Simulation summary

KAuTe2 (space group P4/mbm)
functional: r2SCAN+rVV10
cell volume V: 261.4 Å³
number of atoms in the cell: 8
volume per atom: 32.67 Å³